With r2SCAN meta-GGA, we obtain for SrPdZn (space group Pnma) a magnetic moment of 0.00 μB/formula unit.
With r²SCAN+rVV10, we obtain for rubidium zinc oxide (Rb2ZnO2) (space group Cmcm, orthorhombic) a magnetic moment per formula unit of 0.00 μB.
Calculations on indium manganese hafnium sulfide (In2MnHf2S6) (space group C2/m, monoclinic) with HSE12s (remark: another spin order may be lower) yield a magnetic moment of 5.00 μB per formula unit.
With r2SCAN meta-GGA, we obtain for molybdenum silicide (MoSi3) (space group I4/mmm, tetragonal) a net moment per formula unit of 0.00 μB.
Calculations on nickel boride (Ni4B) (space group R-3m, rhombohedral) with r2SCAN meta-GGA (remark: another spin order may be lower) yield a magnetic moment of 0.97 μB/formula unit.
With r²SCAN+U, we obtain for potassium gold molybdenum fluoride (K2AuMoF6) (space group P-3m1, trigonal) a total magnetic moment per formula unit of 0.00 μB.
Calculations on CsTh2Ga5 (space group R-3m) with r²SCAN+rVV10 yield a magnetic moment per formula unit of 0.00 μB.
Calculations on ZnCoO2 (space group R3m) with r²SCAN+U yield a total magnetic moment per formula unit of 0.00 μB.